hexagonal Ni3Co in #194
functional: r2SCAN
magnetic moment: 1.1 Bohr magnetons per atom
observed: Ni3Co (Fm-3m): saturation moment per atom = 0.9 μB (extrapolated to 0 K and infinite field, magnetic induction)

perovskite SrHfS3 in Pnma, Nb on Hf's site, in the growth that favours it most
functional: r²SCAN with HSE06 band edges
remark: further charges may be stable
formation energy for E_F in the middle of the band gap: 0.60 eV

triclinic CeHfV2O6 in #1
functional: r²SCAN+U shifted to the HSE06 gap
calculated absorption onset relative to the band gap: 0.06 eV
optical absorption edge at 10 μm⁻¹ (direct transitions only): 2.46 eV
direct absorption coefficient at 589 nm: 0.00 per μm
limiting efficiency of a 0.5-micrometre-thick solar cell based on the direct absorption spectrum: 13.3 %

SrTiF6 in R-3m, -2.25% biaxial strain in the (0001) plane, other dimensions held
functional: HISS
calculated band gap: 7.5 eV

Y4Ru2CuZn in R-3m
functional: r2SCAN
remark: metallic, and in good metals electrons carry most of the heat
B/G: 2.60
v_l: 4.54 km/s
speed of sound (transverse waves): 2.29 km/s
mean sound speed: 2.57 km/s
θ_Debye: 280 K
minimal lattice thermal conductivity (k_min): 0.68 W/m·K

tetragonal Ta3W4Cr in #123, Mn_Cr defect, 1/4 substitution
functional: rMS-RPBEl
remark: doubtful: it includes the strain energy of another functional's geometry
substitution energy: 0.1 eV

rhombohedral NbSeI in #160
functional: r²SCAN+rVV10
valence band effective density of states N_v at room temperature: 1e+21 cm⁻³
ΔE to next VB (same spin): 0.00 eV
ΔE to VB top of opposite spin: 0.22 eV

cubic Zr3Al3N in #227
functional: r2SCAN
shear modulus: 94 GPa
Young's modulus: 232 GPa

Ti3Ir2Pt in Cmmm
functional: r2SCAN
N(E_F): 0.79 per eV per atom

monoclinic Ni5O6 in #12, T = 600 K
functional: r²SCAN+U
frequency ω at which the normalized cumulative κ_L reaches 50%: 88 cm^-1
frequency ω at which the normalized cumulative κ_L reaches 90%: 220 cm^-1

rhombohedral Pd2Te3(0001) slab in #166
functional: r²SCAN+rVV10
γ_surf: 0.3 J/m^2

orthorhombic NbVGa in #74
functional: r2SCAN
V/N: 15 Å³ per atom

trigonal Rb3CdZn2F9 in #164
functional: r2SCAN
formation energy relative to the convex hull: 1 meV atom⁻¹
atomization energy per atom: 3.73 eV atom⁻¹
mass per unit volume: 5.00 g/cm³

tetragonal HfAuGeSi in #129
functional: PBEsol
enthalpy of formation: -0.4 eV atom⁻¹

non-crystalline Ti64B30W6
functional: r2SCAN
remark: a learned potential made the glass
isochoric specific heat capacity from harmonic phonons at 100 K: 0.214 J/(g K)
isochoric specific heat capacity from harmonic phonons at 150 K: 0.316 J/(g K)
isochoric specific heat capacity from harmonic phonons at 200 K: 0.383 J/(g K)
isochoric specific heat capacity from harmonic phonons at 250 K: 0.427 J/(g K)
isochoric specific heat capacity from harmonic phonons at room temperature: 0.458 J/(g K)
isochoric specific heat capacity from harmonic phonons at 400 K: 0.494 J/(g K)

FeSi-type RuSi(111) slab, half a layer of Ru termination above 3 Si, from the bulk band edges
functional: r2SCAN
surface electron affinity (EA): 4.6 eV

amorphous Ti69Nb19Hf12 oxide
functional: r²SCAN+rVV10
remark: a learned potential made the glass
Cahill-Pohl lower limit to the thermal conductivity at room temperature: 1.1 W/m·K
high-temperature amorphous limit of thermal conductivity (Cahill–Pohl): 1.3 W/m·K
longitudinal sound velocity: 5.82 km/s
transverse sound velocity: 3.03 km/s

Na2Ni3Se4 in Fmmm
functional: HSE06
calculated E_g^dir: 1.39 eV
calculated band gap with SOC: 1.09 eV
calculated minimum vertical band gap in the presence of SOC: 1.38 eV

tetragonal MgWPt6 in #123
functional: r2SCAN
shear modulus: 104 GPa
Young's modulus: 274 GPa
Poisson coefficient: 0.31
mass per unit volume: 18.8 g/cm³
bulk modulus −V(∂P/∂V): 241 GPa
elastic anisotropy index Aᵁ: 0.40

tetragonal LaPd2Zn4 in #136
functional: r2SCAN
ε′(633 nm): -5.0
absorptive part ε_2 of the complex permittivity for 633 nm light: 20

orthorhombic Sc7Ir2Te2 in #44, Ir-193 Moessbauer spectrometry
functional: r2SCAN
δ(Ir) relative to metallic Ir: 2.49 mm/s

tetragonal Si3Ge(112) [diamond structure (110)] covered by SiC(110) [F-43m]
functional: r²SCAN+rVV10
separation work: 3.16 J/m^2
closest atomic contact across the interface: 1.88 Å
interface dipole (ID): -0.05 eV

L21 MnFe2Ga in #225
functional: PBEsol
remark: not the ground state
electronic DOS in a window of about ±0.2 eV centered on the Fermi energy: 0.419 states/eV per atom
⟨v_F⟩: 1.660 10⁵ m/s
spin polarization near E_F: 75.43 %
maximum site-projected spin moment: 2.321 μB

orthorhombic Ce2Rh3Si5 in #72
functional: r2SCAN
first-neighbor distance r(Rh–Si): 2.38 Å
first-neighbor distance r(Ce–Si): 3.03 Å

tetragonal CsNa(SH)2 in #87
functional: r2SCAN
formation energy relative to the convex hull: 13 meV atom⁻¹
atomization energy per atom: 2.92 eV atom⁻¹
mass per unit volume: 2.62 g/cm³

BL TaRuSe4
functional: r²SCAN+rVV10
remark: this method failed a lab check: work of separation
interfacial work of separation: 0.36 J/m^2

monoclinic Bi4V2O11 in #5
functional: r2SCAN
enthalpy of formation: -1.9 eV atom⁻¹

orthorhombic BaCu2Te2 in #62
functional: r2SCAN
enthalpy of formation: -0.9 eV atom⁻¹

monoclinic Ca3Mg2Rh in #15
functional: r2SCAN
enthalpy of formation: -0.2 eV atom⁻¹

orthorhombic AlNbO4 in #60
functional: r²SCAN shifted to the HSE06 gap
n_a(589 nm): 2.33
index of refraction along b at a wavelength of 589 nm: 2.19
refractive index n in the crystallographic c direction at λ = 589 nm: 2.24

hexagonal LiTlCrO4 in #173
functional: r2SCAN
first-neighbor distance r(Cr–O): 1.64 Å
first-neighbor distance r(Li–O): 1.92 Å
first-neighbor distance r(Tl–O): 2.75 Å

Mg4Pd5Zn in P4/mmm
functional: r2SCAN
palladium 4d density of states at the Fermi energy per eV per palladium atom: 0.14
zinc 3d density of states at the Fermi energy per eV per zinc atom: 0.007